DFT results

[HSE06] 4H-SiC [P63mc], B on Si's site next to B on Si's site: pairing energy ((B(Si)-B(Si))^{0} from B(Si)^{0} + B(Si)^{0}, isolated defects minus complex) = 0.91 eV, pairing energy ((B(Si)-B(Si))^{-} from B(Si)^{-} + B(Si)^{0}, isolated defects minus complex) = 0.26 eV, pairing energy ((B(Si)-B(Si))^{2-} from B(Si)^{-} + B(Si)^{-}, isolated defects minus complex) = -0.57 eV
[PBE0] monoclinic O2Zr, niobium–vacancy defect pair (Nb(Zr)–V(Zr)) (remark: the host may rearrange around Nb_Zr–v_Zr(0); the host may rearrange around v_Zr(-1); v_Zr can rearrange into a lower defect): pairing energy ((Nb(Zr)-V(Zr))^{0} from Nb(Zr)^{+} + V(Zr)^{-}, isolated defects minus complex) = 0.57 eV
[HSE06] diamond cubic Si [Fd-3m], carbon–sodium defect pair (C(Si)–Na(i)) (remark: the host may rearrange around C_Si–Na_i(0)): pairing energy (neutral pair from neutral constituents, isolated defects minus complex) = -0.32 eV
[HSE06] zinc-blende GeSi, boron–hydrogen defect pair (B(Si)–H(i)), long-range-ordered alloy (remark: B_Si–H_i(0) can rearrange into a lower defect; B_Si(-1) can rearrange into a lower defect): pairing energy (Fermi level at the valence band maximum, isolated defects minus complex) = 0.90 eV, pairing energy (Fermi level in the middle of the gap, isolated defects minus complex) = 0.79 eV, pairing energy (Fermi level at the conduction band minimum, isolated defects minus complex) = -0.30 eV, pairing energy (neutral pair from neutral constituents, isolated defects minus complex) = 1.70 eV
[HSE06] monoclinic HfO2 [P21/c], fluorine–sulfur defect pair (F(O)–S(O)) (remark: F_O–S_O(+7) is lower with its parts further apart; F_O–S_O(+7) may not be converged; the host may rearrange around S_O(+6); S_O(+6) may not be converged; a level of F_O–S_O may be missing): pairing energy ((F(O)-S(O))^{7+} from F(O)^{+} + S(O)^{6+}, isolated defects minus complex) = -1.08 eV
[PBE0] wurtzite AlN [P63mc], C on N's site next to C on N's site: pairing energy ((C(N)-C(N))^{2+} from C(N)^{+} + C(N)^{+}, isolated defects minus complex) = 2.11 eV, pairing energy ((C(N)-C(N))^{0} from C(N)^{0} + C(N)^{0}, isolated defects minus complex) = 0.59 eV, pairing energy ((C(N)-C(N))^{-} from C(N)^{-} + C(N)^{0}, isolated defects minus complex) = 0.49 eV, pairing energy ((C(N)-C(N))^{2-} from C(N)^{-} + C(N)^{-}, isolated defects minus complex) = -0.57 eV